DFT results

MACE-MPA-0 (machine-learned potential) predicts that CdZn4Se3Te2 (Cm) has a volume of the conventional unit cell of 544.9 Å³ and a number of atoms in the cell of 20. PBEsol gives gallium bismuthide (GaBi) (I4/m, No. 87) a volume of the unit cell (Z = 8) of 404.6 Å³. PBEsol gives Mg2ZnO3 (P4/nmm, No. 129) a unit-cell volume (Z = 2) of 113.8 Å³. PET-MAD-S 1.6 (machine-learned potential) predicts that molybdenum tetraphosphide (MoP4) (C2/c, No. 15) has a volume of the conventional unit cell of 324.8 Å³ and a number of formula units Z of 4.